First-principles data

1. half-Heusler GePtTi (F4̄3m, no. 216), element: Ge: PBEsol, harmonic, at constant volume constant-volume heat capacity at 298 K (PBEsol, harmonic approximation) 69.3 J/(mol K)